Calculated properties

Compound & Symmetry & Case & Theory & Remark & Trapping energy [eV] \\
\hline
monoclinic GeNb2Te4 & P2_1/c & self-localized electron & r2SCAN+rVV10 & no self-trapped carrier was found & 0.00 \\